Calculated properties

Within r²SCAN, Fe2CrV6 (space group P-3m1) is found to have a mean Bader basin volume V_Bader of V of 11.8 Å³, a mean Bader basin volume V_Bader of Cr of 14.4 Å³ and a mean Bader basin volume V_Bader of Fe of 14.0 Å³.